compound; space group; method; result
TiTaSi4 (titanium tantalum silicide); Amm2, no. 38; SevenNet-0 (machine-learned potential); "cell volume V 177.8 Å³; number of formula units Z 2"
Sr4Te2BrCl3; Cm, no. 8; r²SCAN+rVV10; "cell volume V (20 atoms) 648.6 Å³; volume per atom 32.43 Å³"
Li6Fe5CoO12 (lithium iron cobalt oxide); C2/m, no. 12; PBE+U; cell volume V (48 atoms) 446.4 Å³
YRuSn3; I4mm; r2SCAN; "cell volume V 243.4 Å³; number of atoms in the cell 10"
BiSi2O4; P2221, no. 17; r²SCAN+rVV10; "cell volume V 954.8 Å³; number of atoms in the cell 56"
B2 ThSb; -; r2SCAN; "cell volume V (Z = 1) 58.20 Å³; volume per atom 29.10 Å³"
Cr-Rh compound CrRh2; C2/m, no. 12; PBEsol; "cell volume V 77.32 Å³; number of formula units Z 2"
α-PbF2; Pnma; r2SCAN; "cell volume V (Z = 4) 194.2 Å³; volume per atom 16.18 Å³"
Ba4SiGeO8; Pmn21; HSE06; "cell volume V 462.6 Å³; number of formula units Z 2; volume per atom 16.52 Å³"
IrPt3Cu2Au2As; Amm2; r²SCAN+rVV10; "cell volume V 272.2 Å³; number of formula units Z 2; volume per atom 15.12 Å³"
Y2TlAs3; P-6m2; PBEsol; "cell volume V 147.5 Å³; number of formula units Z 1"
TaMoS2Se2; P-6m2; PBE+D3(BJ); cell volume V (Z = 1) 115.4 Å³